Simulation summary

DFT (r2SCAN) predicts that AgSnGeS4 (Imma) has a density of states at the Fermi level with spin-orbit coupling of 0.41 per eV per atom.
DFT (r2SCAN) gives SrPd2Sb (Pna2_1) a density of states at the Fermi level with spin-orbit coupling of 0.25 per eV per atom.
DFT (r2SCAN) predicts that AgAu4Ga2 (C2/m) has a density of states at the Fermi level with spin-orbit coupling of 0.25 per eV per atom.
DFT (r2SCAN) predicts that U4C2N (R-3m) has a density of states at the Fermi level with spin-orbit coupling of 1.32 per eV per atom.
DFT (r2SCAN) predicts that Hf2Ta5Fe6 (R-3m) has a density of states at the Fermi level with spin-orbit coupling of 0.77 per eV per atom and a cohesive energy per atom with spin-orbit coupling (SOC) of 6.04 eV atom⁻¹.
DFT (r2SCAN) predicts that Hf5ZrN3 (C2/m) has a density of states at the Fermi level with spin-orbit coupling of 0.41 per eV per atom and a cohesive energy per atom with spin-orbit coupling (SOC) of 6.92 eV atom⁻¹.
DFT (r2SCAN) predicts that ScHfNiRh (F-43m) has a density of states at the Fermi level with spin-orbit coupling of 0.72 per eV per atom and a cohesive energy per atom with spin-orbit coupling (SOC) of 5.66 eV atom⁻¹.
r²SCAN+rVV10 predicts that Ag3SnCl8 (C222) has a density of states at the Fermi level with spin-orbit coupling of 0.42 per eV per atom.